First-principles data

We ran DFT (r2SCAN) on NiZn₂Al [P6₃/mmc, no. 194] and found that its shear elastic modulus is 64.0 GPa, its Young's modulus (Y) is 164 GPa, its Poisson's ratio ν is 0.28, its calculated density is 6.61 g/cm³, its bulk modulus under hydrostatic loading is 124 GPa and its universal anisotropy index A^U is 0.21.

When MnRh₄Zn₃ [Pmmm, no. 47] is calculated with DFT (r2SCAN), the shear elastic modulus is 83.2 GPa, the Young's modulus (Y) is 218 GPa, the Poisson's ratio ν is 0.31, the calculated density is 10.3 g/cm³, the bulk modulus under hydrostatic loading is 191 GPa and the universal anisotropy index A^U is 0.80.